Calculated properties

With r²SCAN+U, we obtain for KTl2Ni2F7 in I4/mmm a spacing between the uppermost valence band and the next one of like spin of 0.00 eV.